Simulation summary

Crystal	Space group	Theory	Result
FeCu5Ga2	P4/mmm	r2SCAN	volume of the unit cell (Z = 1) 97.84 Å³
antiperovskite Ca3PbO	Pm-3m	HSE06	conventional cell volume (Z = 1) 114.0 Å³
K2TlRhCl6	R-3	r²SCAN+rVV10	unit-cell volume (hexagonal axes) 829.5 Å³; number of formula units Z 3; volume per atom 27.65 Å³
YBi3O2S4	P4mm	r²SCAN+rVV10	volume of the unit cell 214.4 Å³; number of formula units Z 1
Y2H2SOSe2	Pm	LDA	volume of the conventional unit cell 139.8 Å³; number of formula units Z 1; volume per atom 17.47 Å³
K2CaCl4	I4/mmm	MS-B86bl	volume of the conventional unit cell 489.1 Å³; number of formula units Z 2; volume per atom 34.94 Å³
In3VO7	R3m	PBEsol	volume of the conventional unit cell (hexagonal axes, 33 atoms) 485.8 Å³; volume per atom 14.72 Å³
Pb2CdSnTe4	R3m	PBEsol	volume of the conventional unit cell (hexagonal axes) 747.3 Å³; number of formula units Z 3; volume per atom 31.14 Å³
NaClF2	R-3m	PET-MAD-S 1.6 (machine-learned potential)	unit cell volume (hexagonal axes) 190.7 Å³; number of atoms in the cell 12; volume per atom 15.89 Å³
Sc2Y	R-3m	PBEsol	conventional cell volume (hexagonal axes, Z = 3) 231.8 Å³
Rb3Ce3ZrS8	R-3m	r²SCAN+rVV10	unit cell volume (hexagonal axes) 1359 Å³; number of atoms in the cell 45
CdMg4STe4	Imm2	PBE	cell volume V 644.8 Å³; number of atoms in the cell 20; volume per atom 32.24 Å³
ZrMnPt6	P4/mmm	r2SCAN	unit-cell volume (8 atoms) 125.1 Å³
PoCl4	I41/amd	r2SCAN	unit cell volume 521.4 Å³; number of formula units Z 4; volume per atom 26.07 Å³
ZrTa3Si4Te4	I4mm	HSE06+D3(BJ)	cell volume V 473.1 Å³; number of atoms in the cell 24; volume per atom 19.71 Å³
Mg11Mn2O13	Immm	r²SCAN+U	unit cell volume (Z = 2) 497.6 Å³; volume per atom 9.570 Å³
BiSnSe	P3m1	r²SCAN+rVV10	unit cell volume (Z = 2) 180.9 Å³
HfZrV4	F-43m	PBEsol	cell volume V 378.7 Å³; number of formula units Z 4; volume per atom 15.78 Å³
HfZrMo3W	R3m	PBE	unit-cell volume (hexagonal axes) 329.7 Å³; number of formula units Z 3
Sn2SiGeTe6	P31m	r²SCAN+rVV10	unit cell volume (10 atoms) 317.4 Å³
InBSb2	R3m	RPBE+D3	volume of the conventional unit cell (hexagonal axes) 318.8 Å³; number of atoms in the cell 12; volume per atom 26.57 Å³
NaLaHf2O6	P4/mmm	MACE-MPA-0 (machine-learned potential)	unit cell volume (10 atoms) 138.4 Å³; volume per atom 13.84 Å³
MgZr3O	Pm-3m	PBEsol+U	unit cell volume 88.93 Å³; number of atoms in the cell 5
Mn3O5	P-1	r²SCAN+U	cell volume V (Z = 2) 165.4 Å³